Computed values

| compound | symmetry | system | theory | remark | magnetic moment [μB/atom] | experiment |
|---|---|---|---|---|---|---|
| CuCrP2Se6 (CCPSe) | C2 | - | r2SCAN meta-GGA | the magnetic order is undecided | 0.3 | - |
| titanium vanadium oxide (TiVO4) | Pmn21 | fixed VWO4 cell | HISS | - | 0.2 | - |
| intermetallic LaY5Mg4 | P4/mmm | - | r2SCAN meta-GGA | - | 0.1 | - |
| LaCoRh | Imma | on the lattice of LaIrRh | r2SCAN meta-GGA | - | 0.4 | - |
| magnesium beryllium chromium fluoride (Mg3BeCr8F48) | P-1 | - | r²SCAN+U+rVV10 | the magnetic order is undecided | 0.1 | - |
| intermetallic HfZr2Mn8Al | P3m1 | - | r2SCAN meta-GGA | - | 0.0 | - |
| Mg4ZrPd5 | P4/mmm | - | r2SCAN meta-GGA | - | 0.0 | - |
| potassium bismuth ruthenium oxide (K2BiRuO6) | Fm-3m | - | r2SCAN meta-GGA | - | 0.1 | - |
| cubic Mn3Ga | Fm-3m | +3% biaxial strain in the (111) plane | DFT (PBEsol) | - | 0.0 | Mn3Ga (cubic D0_3, Fm-3m): saturation moment per atom = 0.133 μB (film, 300 K, on V-buffered MgO, possible atomic disorder) |
| intermetallic Y2Mn3CoSn4 | P-4m2 | - | r2SCAN meta-GGA | - | 1.3 | - |
| Ag8Hg16In7MoSe32 | P1 | - | r²SCAN+rVV10 | - | 0.0 | - |
| intermetallic VRh8 | I4/mmm | - | r2SCAN meta-GGA | - | 0.0 | - |
| intermetallic ScZr6Fe2 | C2/m | - | r2SCAN meta-GGA | - | 0.0 | - |
| TiMn5Al4 | P4/mmm | - | r2SCAN meta-GGA | - | 1.4 | - |
| titanium chromium carbide (Ti3CrC4) | R-3m | - | DFT-LDA | - | 0.0 | - |
| CuCo5 | Cmmm | - | r2SCAN meta-GGA | - | 1.5 | - |
| Nb5Ge3 | I4/mcm | - | BLYP | - | 0.0 | - |
| intermetallic PtCo3Ni | R3m | uniaxially strained by -0.75% along [010] | r2SCAN meta-GGA | - | 1.3 | - |
| VNi6Rh2 | C2/m | - | r2SCAN meta-GGA | - | 0.4 | - |
| rocksalt manganous oxide | - | - | r²SCAN+U | - | 0.0 | - |
| barium iron oxide (Ba4Fe3O10) | I4/mmm | - | r²SCAN+U | - | 0.7 | - |
| Mn4Pd8MgZnBi2 | C2/m | - | DFT (PBEsol) | - | 1.1 | - |
| perovskite rubidium copper trifluoride | I4/mcm | - | r2SCAN meta-GGA | - | 0.0 | - |
| AsPO5 | P212121 | - | r²SCAN+rVV10 | - | 0.0 | - |
| HfReSe3Te | P3m1 | - | vdW-DF | - | 0.2 | - |
| ZnMn2O4 | I41/amd | - | vdW-DF-cx | in its own antiferromagnetic order | 0.0 | - |
| potassium copper rhodium bromide (KCuRhBr6) | C2 | - | r²SCAN+rVV10 | - | 0.1 | - |
| W2B (tungsten hemiboride) | I4/mcm | - | r2SCAN meta-GGA | - | 0.0 | - |
| barium vanadium oxide (BaV3O8) | C2/m | - | optB88-vdW | - | 0.1 | - |
| Ba3MgFe2O9 | P-3m1 | - | r²SCAN+U | - | 0.4 | - |
| Zn4GaAlAs2Se4 | P2 | - | r2SCAN meta-GGA | - | 0.0 | - |
| CsNb4O5F | P4/mmm | - | r2SCAN meta-GGA | - | 0.0 | - |